Calculated properties

FePtMn2Ni4 (#38)
functional: PET-OMat-S (machine-learned potential)
unit cell volume (Z = 2): 194.3 Å³

Zr3Al3C5 (P63/mmc)
functional: DFT (r2SCAN)
unit cell volume: 268.2 Å³
number of atoms in the cell: 22
volume per atom: 12.19 Å³

BaZrO2 (#160)
functional: DFT-PBE
unit cell volume (hexagonal axes, 12 atoms): 251.9 Å³
volume per atom: 20.99 Å³

GeS (#225)
functional: DFT (LDA)
unit cell volume (8 atoms): 147.7 Å³

SiSbTe3 (#148)
functional: SevenNet-l3i5+D3(BJ) (machine-learned potential)
unit cell volume (hexagonal axes, Z = 6): 920.2 Å³

NiAl2Se4 (#12)
functional: DFT (r2SCAN)
remark: not the ground state; doubtful
unit cell volume (14 atoms): 267.5 Å³

LiCd2BrCl4 (#156)
functional: r2SCAN+D4
unit cell volume (8 atoms): 201.0 Å³

Cd2Ge2PAs3 (C2)
functional: PET-MAD-S 1.6+D3(BJ) (machine-learned potential)
unit cell volume (16 atoms): 386.0 Å³
volume per atom: 24.12 Å³

La (#139)
functional: DFT (r2SCAN)
unit cell volume: 73.83 Å³
number of atoms in the cell: 2

Cu2InAl3 (#42)
functional: MACE-MPA-0 (machine-learned potential)
unit cell volume: 387.9 Å³
number of formula units Z: 4
volume per atom: 16.16 Å³

Zr3Ag5 (#123)
functional: DFT (r2SCAN)
unit cell volume: 155.8 Å³
number of formula units Z: 1

Ni2GeSi (Pmn21)
functional: SevenNet-0 (machine-learned potential)
unit cell volume (8 atoms): 103.2 Å³
volume per atom: 12.90 Å³

Sr2Ca3Ag4 (#14)
functional: DFT (r2SCAN)
unit cell volume (18 atoms): 540.0 Å³

Al3NbC4 (#65)
functional: DFT-PBE
unit cell volume: 163.2 Å³
number of formula units Z: 2
volume per atom: 10.20 Å³

ordered Mg0.75Zn0.25Se (#121)
functional: SCAN+rVV10
unit cell volume: 399.8 Å³
number of atoms in the cell: 16

Nb2Se (#129)
functional: vdW-DF-cx
unit cell volume (6 atoms): 110.9 Å³